Simulation summary

According to DFT-PBEsol, Ta<sub>2</sub>W<sub>2</sub>VC<sub>5</sub> (I4/mmm) has an incompressibility of 353 GPa. According to r2SCAN shifted to the HSE06 gap+SOC, Na2BiScS4 (P2/m) has a refractive index in the long-wavelength limit of 2.62, an optical dielectric constant of 6.87, an optical constant n at 589 nm of 2.89, a long-wavelength refractive-index anisotropy of 0.318, a refractive-index anisotropy at 589 nm of 0.476 and a direct absorption edge (α = 1 μm⁻¹) of 2.63 eV. At the HSE06+SOC level, holes in In2Te3 (Cc) shows a maximum power factor divided by relaxation time at 600 K with a Seebeck coefficient magnitude of at least 100 μV/K of 10 ×10¹⁰ W/(m K² s). At the r2SCAN shifted to the HSE06 gap level, CsMgScF<sub>6</sub> (Imma) shows a refractive index in the long-wavelength limit of 1.44, an optical dielectric constant of 2.07, an optical constant n at 589 nm of 1.45, a long-wavelength refractive-index anisotropy of 0.015, a refractive-index anisotropy at 589 nm of 0.016 and an Abbe value of 93.